DFT results

When monoclinic Y2Si2O7(010) grown on cubic ZrO2(111) is calculated with r2SCAN+rVV10 with HSE06 band edges, the barrier height for holes going from Y2Si2O7 to ZrO2 is 0.35 eV and the barrier height for electrons going from ZrO2 to Y2Si2O7 is 1.97 eV.
When hexagonal AgCoO2(0001) grown on hexagonal Si3N4(10-10) is calculated with r2SCAN+rVV10 with HSE06 band edges, the barrier height for holes going from AgCoO2 to Si3N4 is 0.67 eV and the barrier height for electrons going from Si3N4 to AgCoO2 is -2.33 eV.